Calculated properties

rhombohedral InLaTe2 (R3m) by r²SCAN+rVV10 => Bader volume averaged over La sites 23.7 Å3, Bader volume averaged over In sites 32.8 Å3, Bader volume averaged over Te sites 46.1 Å3
monoclinic SbS2 (C2/m), (3 1 -2) surface, outermost layer S, subsurface S, S and SbS, from the bulk band edges by HSE => surface ionization potential 5.46 eV
Anh-B (Mg14Si5O24), +2% biaxial strain in the (001) plane, other dimensions held by rigid-ion Morse (force field) => strain energy 8.535 meV atom⁻¹, avg. in-plane stress (+ = tension) 6.440 GPa
triclinic C10H16Li4N2O10 (P-1) by r²SCAN+rVV10 => Vzz(N) -11.6 ×10²¹ V/m², EFG asymmetry parameter η at the N site 0.03, absolute value of eQV_zz/h at the nitrogen nucleus 5.75 MHz, max. NQR freq. (N) 4.35 MHz